Computed values

* Mo6GeSi2 (P-62m): r²SCAN conventional cell volume (9 atoms) 133.3 Å³
* Ca3VCAs2 (P-6m2): MACE-MPA-0 (machine-learned potential) conventional cell volume (Z = 1) 153.1 Å³
* LuAs2O4Cl (P4/mmm): HSE conventional cell volume 108.9 Å³, number of formula units Z 1
* antiperovskite Mg3NSb: GGA-PBEsol conventional cell volume (5 atoms) 81.71 Å³, volume per atom 16.34 Å³